DFT results

Q: What does MACE-MPA-0+D3(BJ) (machine-learned potential) give for high quartz (SiO2)?
A: The unit cell volume is 124.3 Å³ and the number of formula units Z is 3.

Q: What does DFT (PBEsol) give for Ga2B5N6P [R3m]?
A: The unit-cell volume (hexagonal axes, 42 atoms) is 343.6 Å³ and the volume per atom is 8.181 Å³.

Q: What does r2SCAN meta-GGA give for Ni3Mo2Al [P4/mmm]?
A: The cell volume (6 atoms) is 74.85 Å³.

Task: estimate the DFT (PBEsol) result for KNa4F5 [R-3m, no. 166].
Answer: unit cell volume (hexagonal axes, 30 atoms) 406.0 Å³

Task: estimate the MACE-MPA-0 (machine-learned potential) result for antifluorite Rb2O.
Answer: unit-cell volume 318.0 Å³ and number of atoms in the cell 12

Q: What does GFN1-xTB (tight binding) give for Nb8Mn [I4/mmm]?
A: The cell volume is 324.6 Å³ and the number of formula units Z is 2.

Q: What does r2SCAN meta-GGA give for Mg6AgAu3 [P21/m, no. 11]?
A: The unit cell volume (20 atoms) is 365.6 Å³.

Task: estimate the r2SCAN meta-GGA result for LiPd2Be15 [R-3m].
Answer: unit cell volume (hexagonal axes) 490.9 Å³ and number of formula units Z 3

Task: estimate the DFT (PBEsol) result for Cs2TiWBr6 [P-3m1, no. 164].
Answer: volume of the conventional unit cell (Z = 1) 296.2 Å³ and volume per atom 29.62 Å³

Task: estimate the HSEsol result for Rb2AuRhCl6 [Fm-3m, no. 225].
Answer: volume of the unit cell (Z = 4) 976.8 Å³

Q: What does HSE12 give for MgCd3S2Te2 [Amm2]?
A: The volume of the conventional unit cell is 470.0 Å³ and the number of formula units Z is 2.

Q: What does DFT (PBE) give for CH3B3O3 [C2, no. 5]?
A: The volume of the unit cell is 659.2 Å³ and the number of atoms in the cell is 40.

Q: What does r2SCAN meta-GGA give for HfZn2Ge [P4/mmm, no. 123]?
A: The volume of the conventional unit cell (4 atoms) is 64.16 Å³ and the volume per atom is 16.04 Å³.

Q: What does MACE-MPA-0 (machine-learned potential) give for Ba4RhAu [C2/m]?
A: The unit cell volume is 578.3 Å³ and the number of atoms in the cell is 12.

Task: estimate the r2SCAN meta-GGA result for Au2Zn2In [P4/mbm, no. 127].
Answer: cell volume V 179.4 Å³, number of atoms in the cell 10 and volume per atom 17.94 Å³

Task: estimate the DFT (PBEsol) result for Ga5PAs4 [I-4m2, no. 119].
Answer: volume of the unit cell 442.5 Å³ and number of atoms in the cell 20